- wollastonite-1A (calcium metasilicate): r2SCAN+SOC spin splitting ΔEVB 0.00 meV, linear-in-k valence-band spin-splitting parameter 0.00 eV Å, magnitude of the conduction-band spin splitting 0.00 meV, spin-splitting parameter α of the conduction band 0.00 eV Å
- AgPSe₃ (No. 12): r2SCAN+SOC spin splitting ΔEVB 0.00 meV, linear-in-k valence-band spin-splitting parameter 0.00 eV Å, magnitude of the conduction-band spin splitting 0.00 meV, spin-splitting parameter α of the conduction band 0.00 eV Å
- PbAuAsO₄ (No. 13): r2SCAN+SOC spin splitting ΔEVB 0.00 meV, linear-in-k valence-band spin-splitting parameter 0.00 eV Å, magnitude of the conduction-band spin splitting 0.00 meV, spin-splitting parameter α of the conduction band 0.00 eV Å
- RaCu₂O₂ (No. 141): r2SCAN+SOC spin splitting ΔEVB 0.00 meV, linear-in-k valence-band spin-splitting parameter 0.00 eV Å, magnitude of the conduction-band spin splitting 0.00 meV, spin-splitting parameter α of the conduction band 0.00 eV Å
- C24H32N2O4 (P-1): r2SCAN+SOC spin splitting ΔEVB 0.00 meV, linear-in-k valence-band spin-splitting parameter 0.00 eV Å, magnitude of the conduction-band spin splitting 0.00 meV, spin-splitting parameter α of the conduction band 0.00 eV Å
- K₂ThMo₃O₁₂ (No. 15): r2SCAN+SOC spin splitting ΔEVB 0.00 meV, linear-in-k valence-band spin-splitting parameter 0.00 eV Å, magnitude of the conduction-band spin splitting 0.00 meV, spin-splitting parameter α of the conduction band 0.00 eV Å
- K₃NbTe₂S₂ (No. 42): r2SCAN+SOC spin splitting ΔEVB 6 meV, linear-in-k valence-band spin-splitting parameter 0.06 eV Å, magnitude of the conduction-band spin splitting 0.00 meV, spin-splitting parameter α of the conduction band 0.11 eV Å
- Ag₂SeS₃ (No. 9): r2SCAN+SOC spin splitting ΔEVB 6 meV, linear-in-k valence-band spin-splitting parameter 0.09 eV Å, magnitude of the conduction-band spin splitting 0.00 meV, spin-splitting parameter α of the conduction band 0.10 eV Å
- Ba₆Ca₆Mg(CO₃)₁₃ (No. 146): r2SCAN+SOC spin splitting ΔEVB 0.00 meV, magnitude of the conduction-band spin splitting 0.00 meV
- Rb₂Sn(PO₄)₂ (No. 147): r2SCAN+SOC spin splitting ΔEVB 0.00 meV, linear-in-k valence-band spin-splitting parameter 0.00 eV Å, magnitude of the conduction-band spin splitting 0.00 meV, spin-splitting parameter α of the conduction band 0.00 eV Å
- C₅H₉N₉ (No. 11): r2SCAN+SOC spin splitting ΔEVB 0.00 meV, linear-in-k valence-band spin-splitting parameter 0.00 eV Å, magnitude of the conduction-band spin splitting 0.00 meV, spin-splitting parameter α of the conduction band 0.00 eV Å
- K₆Mg₂O₅ (No. 12): r2SCAN+SOC spin splitting ΔEVB 0.00 meV, linear-in-k valence-band spin-splitting parameter 0.00 eV Å, magnitude of the conduction-band spin splitting 0.00 meV, spin-splitting parameter α of the conduction band 0.00 eV Å
- NaZnPOS₃ (No. 1): r2SCAN+SOC spin splitting ΔEVB 1 meV, magnitude of the conduction-band spin splitting 9 meV
- Sr2NH (R-3m): r2SCAN+SOC spin splitting ΔEVB 0.00 meV, linear-in-k valence-band spin-splitting parameter 0.00 eV Å, magnitude of the conduction-band spin splitting 0.00 meV, spin-splitting parameter α of the conduction band 0.00 eV Å
- KTlPb₂Cl₆ (No. 146): r2SCAN+SOC spin splitting ΔEVB 22 meV, linear-in-k valence-band spin-splitting parameter 0.33 eV Å, magnitude of the conduction-band spin splitting 320 meV, spin-splitting parameter α of the conduction band 1.5 eV Å
- Rb2Bi(IO3)5 (Aem2): r2SCAN+SOC spin splitting ΔEVB 0.00 meV, magnitude of the conduction-band spin splitting 46 meV, spin-splitting parameter α of the conduction band 0.26 eV Å